Calculated properties

Formula  Space group  Method  Result
GaIMnTe$_2$  P2/m  DFT-r2SCAN  unit cell volume 158.2 Å³; number of formula units Z 1; volume per atom 31.64 Å³
Zr-Co-Ag compound Zr$_4$CoAg  P4/mmm  PET-OMat-S (machine-learned potential)  volume of the unit cell (Z = 1) 119.5 Å³
M'-type O$_4$TaY  -  DFT-PBEsol  volume of the unit cell (12 atoms) 145.0 Å³
Cd4Te3Se  Pmm2  r²SCANh  conventional cell volume (8 atoms) 267.0 Å³; volume per atom 33.37 Å³
Ag$_3$RuO$_4$ (silver ruthenium oxide)  P$\bar{1}$  DFT-r2SCAN  unit cell volume 216.6 Å³; number of formula units Z 2; volume per atom 13.54 Å³
LuGaN$_2$ (lutetium gallium nitride)  R$\bar{3}$m  PET-MAD-S 1.6 (machine-learned potential)  volume of the conventional unit cell (hexagonal axes, Z = 3) 135.1 Å³
CuAu-ordered CuInS$_2$  P$\bar{4}$m2  SevenNet-l3i5+D3(BJ) (machine-learned potential)  volume of the conventional unit cell 83.51 Å³; number of atoms in the cell 4
HHgNbS$_2$  P$\bar{6}$m2  r²SCAN+rVV10  unit cell volume 88.80 Å³; number of atoms in the cell 5
Pb2SiGe7  Imm2  DFT-r2SCAN  volume of the conventional unit cell (20 atoms) 514.7 Å³; volume per atom 25.74 Å³
Sr$_2$MgIrO$_6$ (strontium magnesium iridium oxide)  Fm$\bar{3}$m  DFT-r2SCAN  cell volume 491.2 Å³; number of formula units Z 4; volume per atom 12.28 Å³
TaCr7  I4/mmm  r²SCAN-L  volume of the conventional unit cell (Z = 2) 194.8 Å³
H$_4$NNaS$_4$W  I$\bar{4}$  HSE06+D3  volume of the unit cell 413.9 Å³; number of atoms in the cell 22; volume per atom 18.81 Å³
Ca5Mg3C16  Fmmm  PET-OMAD-S (machine-learned potential)  unit cell volume (96 atoms) 1469 Å³; volume per atom 15.31 Å³
Cu$_2$GeLuP  I4mm  PET-OMat-S (machine-learned potential)  cell volume V (Z = 2) 157.0 Å³
YGaSe2  R3m  AM05  unit cell volume (hexagonal axes, Z = 3) 306.1 Å³
Au$_5$VO$_4$ (gold vanadium oxide)  P$\bar{1}$  r²SCAN+U  cell volume V 1265 Å³; number of atoms in the cell 80; volume per atom 15.81 Å³
Co$_3$WN$_5$ (cobalt tungsten nitride)  C222$_1$  DFT-r2SCAN  unit cell volume (36 atoms) 423.4 Å³
δ-NNb  -  PET-MAD-S 1.6 (machine-learned potential)  conventional cell volume 86.33 Å³; number of formula units Z 4; volume per atom 10.79 Å³
BiNbO4  P2/c  HSE12s+SOC  conventional cell volume 156.2 Å³; number of formula units Z 2; volume per atom 13.02 Å³
Bi$_2$IO$_4$Yb  P4/mmm  DFT-PBEsol  cell volume 142.2 Å³; number of atoms in the cell 8
Pb$_2$ZrTiO$_6$ (lead zirconium titanium oxide)  Pmm2  DFT-PBE  cell volume V 144.2 Å³; number of atoms in the cell 10
Na-Au-Tl compound Na$_4$AuTl$_3$  P$\bar{4}$m2  PET-OMAD-S (machine-learned potential)  volume of the unit cell 190.3 Å³; number of formula units Z 1
Cs$_2$NiPdF$_8$ (cesium nickel palladium fluoride)  P4/mmm  r²SCAN+U  unit cell volume (Z = 1) 205.1 Å³
Ti5Ga2Sn  I4/mcm  DFT-r2SCAN  unit-cell volume (Z = 4) 559.0 Å³; volume per atom 17.47 Å³